Calculated properties

| Compound | Symmetry | System | Theory | Remark | Result |
|---|---|---|---|---|---|
| Sr₂LaTaO₆ | #148 | - | r²SCAN | - | wavenumber of the lowest-lying optical phonon at the Brillouin zone centre (negative if imaginary) 73.06 cm⁻¹ |
| LaGaOS₂ | #57 | point defect Zr_La, growth conditions giving the lowest defect formation energy | r²SCAN with HSE06 band edges | - | defect formation energy of the +1 charge state for EF at the valence band edge 1.63 eV; defect formation energy of the 0 charge state for EF at the valence band edge 3.57 eV; defect formation energy of the -1 charge state for EF at the valence band edge 5.98 eV |
| amorphous Si₁₉.₃Ta₁₁.₂Al₃.₄O₅₄.₉N₁₁.₂ | - | - | a learned potential | - | density (d) 4.133 g cm⁻³; atom density 67.384 atoms/nm³; cation coordination number (average) 4.355 |
| LaNiAgGe₂ | #119 | - | r²SCAN | - | orbital-resolved DOS at EF for La 5d (eV⁻¹ per La atom) 0.52; orbital-resolved DOS at EF for La 4f (eV⁻¹ per La atom) 0.086; orbital-resolved DOS at EF for Ni 3d (eV⁻¹ per Ni atom) 0.68; orbital-resolved DOS at EF for Ag 4d (eV⁻¹ per Ag atom) 0.078; orbital-resolved DOS at EF for Ge 4s (eV⁻¹ per Ge atom) 0.037; orbital-resolved DOS at EF for Ge 4p (eV⁻¹ per Ge atom) 0.29 |
| Er₆Ni₂Ga | #71 | - | r²SCAN | - | number of 5d electrons per erbium atom in filled states 2.1; band center ε_5d − EF of occupied Er states -1.68 eV; number of 3d electrons per nickel atom in filled states 8.8; band center ε_3d − EF of occupied Ni states -2.19 eV; number of 4s electrons per gallium atom in filled states 1.2; band center ε_4s − EF of occupied Ga states -6.35 eV |
| SrTi₄(AsO₄)₆ | #148 | - | r²SCAN | - | atomic volume 14.1 Å3/atom |
| ZnV₃O₈ | #8 | - | r²SCAN+U | - | saturation magnetic polarisation Js 0.085 T |
| RuIrNi₃Al₅ | #8 | - | HSE | - | theoretical band gap 0.00 eV |
| Sc₄In₂O₉ | #165 | point defect N_O, crystallographic site 6f, (x, y, z) = (0.31, 0, 0.25) | r²SCAN with HSE06 band edges | further charges may be stable | 300 K emission peak width (FWHM) for capture of a CBM electron by the 0 charge state 0.62 eV |
| Sr₂Mg₃O₅ | #71 | ε_[001] = +0.8%, uniaxial | AK13 | - | ⟨ε∞⟩ 3.199; mean long-wavelength refractive index 1.789 |
| Am2AlH7 | C2/c | - | r²SCAN | - | saturation magnetic polarisation Js 1.52 T |
| Cu₂HgO₄ | #88 | point defect N_O, μi fixed by the host's decomposition phases | r²SCAN with HSE06 band edges | - | defect formation energy of the +1 charge state for EF at the valence band edge 3.89 eV; defect formation energy of the 0 charge state for EF at the valence band edge 4.52 eV; defect formation energy of the -1 charge state for EF at the valence band edge 6.06 eV |
| CaSc₂O₄ | #62 | - | HSE | - | theoretical band gap 5.25 eV |
| BaRu₂Si₂ | #139 | - | r²SCAN | - | maximum ρλ over the transport axes 37.6 ×10⁻¹⁶ Ω m² |
| Y₈GeAs₄S₃ | #166 | - | r²SCAN | - | maximum ρλ over the transport axes 27.6 ×10⁻¹⁶ Ω m² |
| Sc₃CoBi | #11 | - | r²SCAN | - | Bader volume averaged over Sc sites 14.0 Å3; Bader volume averaged over Co sites 23.5 Å3; Bader volume averaged over Bi sites 43.5 Å3 |